Cr4 F12 W1 (space group I4/mmm) by r2SCAN+U -> mean spins with what they induce (Cr) 4 μB, mean spins with what they induce (W) 2 μB
F4 Ni1 Rh1 (space group P-1) by r2SCAN+U -> field gradient Vzz (Ni) 1.62 ×10²¹ V/m², field gradient's asymmetry (Ni) 0.17, quadrupole coupling size (Ni) 6.35 MHz, highest NQR line (Ni) 3.19 MHz, field gradient Vzz (Rh) -13.5 ×10²¹ V/m², field gradient's asymmetry (Rh) 0.31
F5 O1 P1 Rb2 (space group I4mm) by r2SCAN shifted to the HSE06 gap -> refractive index at long wavelengths 1.43, electronic permittivity 2.04, refractive index at 589 nm 1.43, birefringence at long wavelengths 0.005, birefringence at 589 nm 0.005, Abbe number 110
Cu2 Lu1 Si2 (space group I4/mmm) by DFT (r2SCAN) -> electrons per atom (filled shells, Si 3p) 3.2, band centre from the Fermi level (filled shells, Si 3p) -3.96 eV